Simulation summary

We ran r²SCAN on WCo$_{3}$Ni$_{4}$ (No. 139) and found that its ε″ (interband, 3 eV) is 24 and its ε″ (interband, 5 eV) is 6.4.
When Sc5CuAl4 (P4/mmm) is calculated with r²SCAN, the ε″ (interband, 0.5 eV) is 44, the ε″ (interband, 0.75 eV) is 36, the ε″ (interband, 1 eV) is 34, the ε″ (interband, 1.25 eV) is 25, the ε″ (interband, 1.5 eV) is 23 and the ε″ (interband, 2 eV) is 20.
When Au$_{8}$In$_{2}$Al (No. 12) is calculated with r²SCAN, the ε″ (interband, 3 eV) is 6.8 and the ε″ (interband, 5 eV) is 4.6.
When EuAcPd$_{4}$ (No. 216) is calculated with r²SCAN, the ε″ (interband, 3 eV) is 15 and the ε″ (interband, 5 eV) is 7.0.
When CaRu$_{2}$AsP (No. 107) is calculated with r²SCAN, the ε″ (interband, 3 eV) is 13 and the ε″ (interband, 5 eV) is 10.
We ran r²SCAN on Ti3Pt2Ga (P4/mmm) and found that its ε″ (interband, 3 eV) is 15 and its ε″ (interband, 5 eV) is 12.
We ran r²SCAN on BaPt (No. 194) and found that its ε″ (interband, 0.5 eV) is 52, its ε″ (interband, 0.75 eV) is 31, its ε″ (interband, 1 eV) is 10, its ε″ (interband, 1.25 eV) is 8.2, its ε″ (interband, 1.5 eV) is 7.8 and its ε″ (interband, 2 eV) is 6.9.
When Sc3PdZn3Ge2 (P-62m) is calculated with r²SCAN, the ε″ (interband, 3 eV) is 18 and the ε″ (interband, 5 eV) is 9.2.
When Cu$_{5}$Ga$_{6}$ (No. 71) is calculated with r²SCAN, the ε″ (interband, 3 eV) is 7.9 and the ε″ (interband, 5 eV) is 7.2.
We ran r²SCAN on ScRu$_{2}$Al (No. 123) and found that its ε″ (interband, 0.5 eV) is 54, its ε″ (interband, 0.75 eV) is 23, its ε″ (interband, 1 eV) is 20, its ε″ (interband, 1.25 eV) is 17, its ε″ (interband, 1.5 eV) is 12 and its ε″ (interband, 2 eV) is 7.0.
We ran r²SCAN on SrNiPdGa$_{2}$ (No. 119) and found that its ε″ (interband, 0.5 eV) is 50, its ε″ (interband, 0.75 eV) is 25, its ε″ (interband, 1 eV) is 17, its ε″ (interband, 1.25 eV) is 17, its ε″ (interband, 1.5 eV) is 16 and its ε″ (interband, 2 eV) is 12.
When LaAgSn$_{2}$ (No. 129) is calculated with r²SCAN, the ε″ (interband, 3 eV) is 10 and the ε″ (interband, 5 eV) is 6.2.
When YSc$_{2}$Al (No. 123) is calculated with r²SCAN, the ε″ (interband, 0.5 eV) is 51, the ε″ (interband, 0.75 eV) is 38, the ε″ (interband, 1 eV) is 32, the ε″ (interband, 1.25 eV) is 38, the ε″ (interband, 1.5 eV) is 33 and the ε″ (interband, 2 eV) is 14.
When Y$_{4}$AsSe$_{3}$ (No. 139) is calculated with r²SCAN, the ε″ (interband, 0.5 eV) is 44, the ε″ (interband, 0.75 eV) is 8.1, the ε″ (interband, 1 eV) is 3.0, the ε″ (interband, 1.25 eV) is 1.7, the ε″ (interband, 1.5 eV) is 1.3 and the ε″ (interband, 2 eV) is 1.1.
We ran r²SCAN on SrZnP$_{2}$ (No. 62) and found that its ε″ (interband, 0.5 eV) is 7.8, its ε″ (interband, 0.75 eV) is 6.7, its ε″ (interband, 1 eV) is 5.9, its ε″ (interband, 1.25 eV) is 4.9, its ε″ (interband, 1.5 eV) is 4.0 and its ε″ (interband, 2 eV) is 3.5.
When ordered CaMg$_{0.8}$Zn$_{0.2}$ (No. 123) is calculated with r²SCAN, the ε″ (interband, 3 eV) is 5.3 and the ε″ (interband, 5 eV) is 2.2.
We ran r²SCAN on Pd$_{2}$CuAu$_{3}$ (No. 65) and found that its ε″ (interband, 0.5 eV) is 49, its ε″ (interband, 0.75 eV) is 22, its ε″ (interband, 1 eV) is 23, its ε″ (interband, 1.25 eV) is 22, its ε″ (interband, 1.5 eV) is 19 and its ε″ (interband, 2 eV) is 14.
When CuSbTeO$_{6}$ (No. 163) is calculated with r2SCAN+U, the ε″ (interband, 0.5 eV) is 0.87, the ε″ (interband, 0.75 eV) is 1.1, the ε″ (interband, 1 eV) is 1.3, the ε″ (interband, 1.25 eV) is 1.7, the ε″ (interband, 1.5 eV) is 1.7 and the ε″ (interband, 2 eV) is 1.8.
We ran r²SCAN on HfPd$_{9}$In$_{2}$ (No. 123) and found that its ε″ (interband, 0.5 eV) is 59, its ε″ (interband, 0.75 eV) is 47, its ε″ (interband, 1 eV) is 24, its ε″ (interband, 1.25 eV) is 23, its ε″ (interband, 1.5 eV) is 26 and its ε″ (interband, 2 eV) is 31.
When Sr$_{2}$Ir$_{4}$ZnGe$_{3}$ (No. 115) is calculated with r²SCAN, the ε″ (interband, 3 eV) is 10 and the ε″ (interband, 5 eV) is 5.2.
When Rh$_{2}$Sb (No. 62) is calculated with r²SCAN, the ε″ (interband, 0.5 eV) is 45, the ε″ (interband, 0.75 eV) is 38, the ε″ (interband, 1 eV) is 42, the ε″ (interband, 1.25 eV) is 42, the ε″ (interband, 1.5 eV) is 30 and the ε″ (interband, 2 eV) is 22.
We ran r²SCAN on Sr$_{2}$CaGa$_{2}$Ge$_{2}$ (No. 71) and found that its ε″ (interband, 0.5 eV) is 2.8, its ε″ (interband, 0.75 eV) is 4.3, its ε″ (interband, 1 eV) is 8.6, its ε″ (interband, 1.25 eV) is 12, its ε″ (interband, 1.5 eV) is 11 and its ε″ (interband, 2 eV) is 13.
When Ca$_{2}$MgPt$_{3}$Al$_{4}$ (No. 115) is calculated with r²SCAN, the ε″ (interband, 0.5 eV) is 94, the ε″ (interband, 0.75 eV) is 47, the ε″ (interband, 1 eV) is 38, the ε″ (interband, 1.25 eV) is 31, the ε″ (interband, 1.5 eV) is 21 and the ε″ (interband, 2 eV) is 11.
When La5Pd2Au5 (C2/m) is calculated with r²SCAN, the ε″ (interband, 0.5 eV) is 86, the ε″ (interband, 0.75 eV) is 48, the ε″ (interband, 1 eV) is 34, the ε″ (interband, 1.25 eV) is 26, the ε″ (interband, 1.5 eV) is 19 and the ε″ (interband, 2 eV) is 10.